Computed values

Calculations on indium oxide fluoride [#70] with r²SCAN yield a total magnetic moment per formula unit of 0.00 μB.

Calculations on Cs$_2$GeS$_4$ [#12] with r2SCAN+rVV10 yield a magnetic moment per formula unit of 0.00 μB.

Calculations on HfVO4 [P-4m2] with PBE+U (remark: another spin order may be lower) yield a total spin moment of 1.00 μB per formula unit.

With r²SCAN, we obtain for Ti3Ru5 [Im-3m] (remark: another spin order may be lower) a magnetic moment of 2.30 μB/formula unit.

With r²SCAN, we obtain for orthorhombic ruthenium diboride a net moment of 0.00 μB/formula unit.

Calculations on ScTiIn$_2$ [#123] with r²SCAN yield a net moment of 0.00 μB/formula unit.

With PBEsol, we obtain for KTl$_3$UO$_5$ [#10] a magnetic moment per formula unit of 0.00 μB.

With r²SCAN, we obtain for RhPd12Au3 [P4/mmm] a net moment per formula unit of 5.3 μB.